Simulation summary

HgTe in P3221
functional: PBE+D3
unit cell volume: 188.0 Å³
number of atoms in the cell: 6

NaAsTeO6 in P321
functional: r2SCAN+rVV10
unit-cell volume: 295.6 Å³
number of formula units Z: 3
volume per atom: 10.95 Å³

TiFeIrGa in F-43m
functional: vdW-DF-C09
unit cell volume: 211.3 Å³
number of formula units Z: 4

Sr4Ni in Cmce
functional: r2SCAN+rVV10
volume of the unit cell (Z = 4): 878.0 Å³

Ti2Hf3CN4 in P-6m2
functional: rev-vdW-DF2
cell volume (10 atoms): 112.5 Å³

K2NiCl4 in I4/mmm
functional: PBEsol
remark: doubtful
unit cell volume (14 atoms): 335.7 Å³

Be2CdSSe2 in Cmc21
functional: r2SCAN
cell volume (24 atoms): 464.8 Å³

VZn3 in Fmmm
functional: MACE-MPA-0 (machine-learned potential)
conventional cell volume: 226.3 Å³
number of atoms in the cell: 16